Calculated properties

Crystal & Symmetry & Case & Method & Remark & Result \\
\hline
AsGaIn5N5 & Cm, monoclinic & biaxially strained by -1% in the (001) plane & r2SCAN & - & lattice constant a 13.34 Å; lattice constant b 3.542 Å; lattice constant c 8.632 Å; density 6.660 g/cm³; mean distance to the nearest neighbour 2.148 Å; shortest distance from Ga to its first shell of neighbours 2.012 Å \\
Mg0.886Cd0.114Se & P63mc, hexagonal & disordered solid solution & HSE06 & - & computed band gap with spin-orbit coupling 3.26 eV; computed gap bowing 0.86 eV \\
Br4Cl2IrK2 & C2/m, monoclinic & - & r²SCAN+rVV10 & - & mean Bader charge (K) 0.86 e; mean Bader charge (Ir) 0.98 e; mean Bader charge (Br) -0.43 e; mean Bader charge (Cl) -0.50 e \\
CdIn4P4S (01-120) surface & R3m, rhombohedral & - & HSE06, as a correction to r²SCAN+rVV10 & - & surface ionisation energy by HSE06 at the most stable face 5.49 eV; surface electron affinity by HSE06 4.06 eV \\
D022 Al3Nb & - & - & vdW-DF-cx & - & formation energy -0.42 eV per atom \\
GeLiPdSc & P-43m, cubic & -1.5% (111) biaxial strain, out-of-plane dimension fixed & r2SCAN & - & mean distance to the nearest neighbour 2.623 Å; shortest distance from Ge to its first shell of neighbours 2.450 Å; longest distance from Ge to its first shell of neighbours 2.806 Å \\
BaO6PbSn2 & Pmm2, orthorhombic & biaxially strained by -3% in the (010) plane & TPSS & - & hole mass (harmonic mean over directions) 1.320 m_e \\
a-Al$_{40}$O$_{60}$ & - & bismuth substitutional on aluminum, mean over sites & HSE06 & this method failed its lab check; a learned potential made the glass & transition level above valence band (+1/0) 0.93 eV; transition level below conduction band (+1/0) 4.53 eV; transition level above valence band (0/-1) 4.87 eV; transition level below conduction band (0/-1) 0.59 eV \\
Nd2Ta2O7Cl2 & C2/m & - & r2SCAN & - & electronic permittivity 4.52; ionic permittivity 19.2; refractive index 2.13; birefringence 0.076; reflectance below the gap 0.130; electronic polarisability 24.7 Å³ per formula unit \\
NbS4Ta & P-6m2, hexagonal & - & r²SCAN+rVV10 & - & interband ε2 (3 eV) 7.4; interband ε2 (5 eV) 10 \\
IrPS & P213, cubic & Br_{S}, in the growth limit that most favours this defect & r²SCAN with HSE06 band edges & further charges may be stable & formation energy with Fermi level at valence band top (charge +1) 0.67 eV; formation energy with Fermi level at valence band top (charge 0) 2.93 eV \\
Ti5Co4Al & P4/mmm & - & r²SCAN+rVV10 & - & density of states within about 0.2 eV of the Fermi level 0.576 states/eV per atom; spin polarisation near the Fermi level 64.99 %; largest spin moment on one atom 1.478 μB \\
CrSn2O5 & P-1 & - & r²SCAN+U & - & formation energy -1.83 eV per atom \\
Ni2FePdO6 & R3 & at 600 K & r²SCAN+U & metallic, and in good metals electrons carry most of the heat; the lattice part leaves out scattering by electrons, so may be too high & lattice thermal conductivity 6.9 W/(m K); isotopically pure lattice thermal conductivity 6.9 W/(m K); lattice thermal conductivity in 100 nm grains 5.0 W/(m K); lattice thermal diffusivity 1.8 mm²/s; isochoric heat capacity 3.85 MJ/(m³ K); heat capacity weighted anharmonic linewidth percent of frequency 2.8 \\
CdMgSSe & P3m1, trigonal & - & r²SCAN+rVV10 and r²SCAN & - & largest longitudinal e 0.45 C/m²; largest longitudinal d 9.6 pC/N; largest shear d 14.9 pC/N; size of hydrostatic d 0.1 pC/N; largest longitudinal g 123 mV m/N; largest thickness coupling k2 3.2 % \\
FrLiPo (1 0 0) surface & P4/nmm, tetragonal & 12.9-Å-thick slab & PET-MAD-S 1.6 (machine-learned potential) & - & surface energy 0.28 J/m² \\
Mg3PtIn & C2/m & - & r2SCAN & - & states at Fermi level with spin-orbit coupling 0.24 per eV per atom \\
Ti4Ru & I4/m & - & LDA & doubtful: it includes the strain energy of another functional's geometry & formation energy -0.30 eV per atom \\
PdPt4Te8 & R-3m & - & r²SCAN+rVV10 & - & plasma frequency 3.29 eV; rms Fermi velocity 5.41 ×10⁵ m/s; resistivity times mean free path 26.6 ×10⁻¹⁶ Ω m²; lowest plasma frequency 3.23 eV; highest plasma frequency 3.41 eV; resistivity times mean free path along best axis 22.7 ×10⁻¹⁶ Ω m² \\
Ni2Ru & Immm, orthorhombic & - & OFR2 & - & density 10.56 g/cm³; states at Fermi level 1.44 per eV per atom \\
OSnSrTe & Pnma, orthorhombic & - & HSE06 + SOC & - & undoped Seebeck coefficient (900 K) 68 μV/K \\
As2O6Sr & C2/c, monoclinic & - & r2SCAN & - & formation energy -1.89 eV per atom \\
cubic O3Y2 & - & N_{O}–Al_{Y} complex & HSE06 & - & net spin moment (charge +4) 1 μB; net spin moment (charge +3) 0 μB; net spin moment (charge +2) 1 μB; net spin moment (charge 0) 1 μB; net spin moment (charge -1) 0 μB \\
Ru2ScTa & Fm-3m, cubic & - & PBEsol & - & shear modulus 109 GPa; Young's modulus 281 GPa \\